crystal & symmetry & system & method & remark & result & lab value \\
\hline
C5H12CuIN2S & P-1 & electrons & HSE06 with spin–orbit coupling & - & thermopower at 300 K for a doping level of 1e+18 cm⁻³ -544 μV K⁻¹; thermopower at 300 K for a doping level of 1e+19 cm⁻³ -351 μV K⁻¹; thermopower at 300 K for a doping level of 1e+20 cm⁻³ -189 μV K⁻¹; thermopower at 300 K for a doping level of 1e+21 cm⁻³ -81 μV K⁻¹ & - \\
Sr6PtZn2 & No. 14 & - & DFT-r2SCAN & - & calculated VBM–CBM gap 0.00 eV & - \\
Sc2Pt5Ga & Pbam & - & DFT-r2SCAN & - & partial DOS of Sc 3d states at EF per eV and Sc atom 0.36; partial DOS of Pt 5d states at EF per eV and Pt atom 0.33; partial DOS of Ga 4s states at EF per eV and Ga atom 0.12; partial DOS of Ga 4p states at EF per eV and Ga atom 0.30 & - \\
CdHfF6 & Fm-3m & - & r2SCAN+D3(BJ) & - & lowest optical phonon frequency at Γ (imaginary shown as negative) -32.64 cm-1; direction-averaged optical dielectric constant 2.009; n∞ (orientational average) 1.417; signed birefringence (nε − nω) 0.000 & - \\
Sc3Ir2Pt & No. 123 & - & DFT-r2SCAN & - & 450 nm reflectance 30 %; 550 nm reflectance 51 %; 633 nm reflectance 64 %; 650 nm reflectance 66 % & - \\
Na3GdBr6 & P21/c & - & r2SCAN+rVV10 & - & electric field gradient (EFG) Vzz at gadolinium nuclei -2.23 ×10²¹ V/m²; quadrupole asymmetry parameter for gadolinium 0.55; size of the Gd NMR quadrupolar coupling CQ 68.6 MHz; highest zero-field quadrupole resonance frequency of the Gd nuclei 36.0 MHz & - \\
NbCo3 & P63mc & - & PET-OMATPES (a learned potential that was trained on r2SCAN), at its own relaxed structure and not DFT's & - & ΔHf -0.03 eV atom⁻¹ & NbCo3 (phase not stated): formation enthalpy = -14.1 kcal/mol, or -0.153 eV/atom (298 K) \\
Li2PtH4 & No. 139 & - & r2SCAN with spin–orbit coupling & - & valence-band spin splitting 0.00 meV; valence-band spin-splitting coefficient α 0.00 eV Å; spin splitting of the conduction band 0.00 meV; linear spin-splitting coefficient of the conduction band 0.00 eV Å & - \\
Bi2MgPtO6 & P21/c & - & DFT-r2SCAN & - & shortest Pt–O bond length 2.02 angstrom; shortest Mg–O bond length 2.08 angstrom; shortest Bi–O bond length 2.33 angstrom & - \\
GdB6 on c-BN(001) & - & - & r2SCAN with HSE06 band edges & this method failed its lab check; 4f levels left out & electron Schottky barrier 2.79 eV; hole Schottky barrier 2.99 eV & - \\
MnPdIrO6 & P-31c & - & r2SCAN+U & - & average Bader charge of Mn 1.79 e; average Bader charge of Pd 1.52 e; average Bader charge of Ir 2.16 e; average Bader charge of O -0.91 e & - \\
non-crystalline tin-tellurium (11 at.% Sn and 89 at.% Te) & - & - & r2SCAN+rVV10 & a learned potential made the glass & specific mass 5.93 g/cc & - \\